Calculated properties

Formula; Space group; Theory; Mean atomic volume [Å^3/atom]
Li2PbSn2; I4/mmm, tetragonal; r²SCAN+rVV10; 22.4